DFT results

crystal; space group; functional; result
CsCl-type ScAl; -; DFT-r2SCAN; "unit-cell volume 38.28 Å³; number of formula units Z 1; volume per atom 19.14 Å³"
Cr2 Fe1 Li1 O7; C2, no. 5; r²SCAN+U; "unit-cell volume (22 atoms) 252.8 Å³; volume per atom 11.49 Å³"